First-principles data

Formula, Space group, Theory, Remark, Result
Cu4NiSn, #5, MACE-MPA-0 (machine-learned potential), -, cell volume V 160.0 Å³; number of formula units Z 2
ZrO, #129, PET-OMat-S (machine-learned potential), -, cell volume V 52.07 Å³; number of formula units Z 2
Ca2ErCu3, #38, PBEsol, -, unit cell volume (12 atoms) 266.8 Å³
CuPt-ordered Ga2AsSb, R3m, PBE, -, unit cell volume (hexagonal axes) 320.9 Å³; number of formula units Z 3
tetra-auricupride (AuCu), -, N12, -, unit cell volume 29.01 Å³; number of formula units Z 1; volume per atom 14.50 Å³
3R-WS2, #160, GFN1-xTB (tight binding), doubtful: it relaxed to a cell whose proportions differ from the given one's by over 8%, unit cell volume (hexagonal axes) 152.5 Å³; number of formula units Z 3; volume per atom 16.95 Å³
Pt3Se2, #155, r2SCAN, -, "unit cell volume (hexagonal axes, 15 atoms) 282.3 Å³"
InGaAlSb3, #44, PET-OMat-S+D3(BJ) (machine-learned potential), -, conventional cell volume 370.7 Å³; number of atoms in the cell 12
GaP, #166, PET-OMAD-S (machine-learned potential), -, unit cell volume (hexagonal axes) 241.3 Å³; number of formula units Z 6
Ni, I4/mmm, r²SCAN+rVV10, -, cell volume V 21.07 Å³; number of atoms in the cell 2
In6SbBi5, Pmm2, PBE, -, volume of the unit cell 370.4 Å³; number of atoms in the cell 12
SnPtS4, C2/m, PBE+D3(BJ), -, unit-cell volume 245.3 Å³; number of formula units Z 2; volume per atom 20.44 Å³
Zr3InH2, #40, r2SCAN, -, unit cell volume (Z = 4) 385.4 Å³; volume per atom 16.06 Å³
BaGa2Ge2O8, #15, r²SCAN+rVV10, -, unit cell volume 1621 Å³; number of atoms in the cell 104
Al6Pd5Ni, #71, PBEsol, -, conventional cell volume 329.1 Å³; number of formula units Z 2
Sc4MnCu3, #47, r2SCAN, -, unit-cell volume 141.2 Å³; number of formula units Z 1
Sc2Al3In3O12, #146, MACE-MPA-0 (machine-learned potential), -, unit cell volume (hexagonal axes) 662.3 Å³; number of atoms in the cell 60
Si2GeC, #115, TM, -, unit cell volume (4 atoms) 59.09 Å³
Ge2VBiS5, P3m1, rVV10, -, cell volume V (9 atoms) 195.8 Å³
MgSn3O4, #99, MACE-MPA-0+D3(BJ) (machine-learned potential), -, volume of the unit cell (8 atoms) 141.4 Å³; volume per atom 17.68 Å³
La4Rh3, #220, MACE-MPA-0 (machine-learned potential), -, cell volume V 730.5 Å³; number of formula units Z 4
Na3GaSnO5, Pna21, r2SCAN, -, cell volume (Z = 4) 578.8 Å³
zinc-blende GaAs, F-43m, PBEsol, -, cell volume 181.4 Å³; number of formula units Z 4
TaNiB, #63, revTPSS, -, unit cell volume 130.2 Å³; number of formula units Z 4; volume per atom 10.85 Å³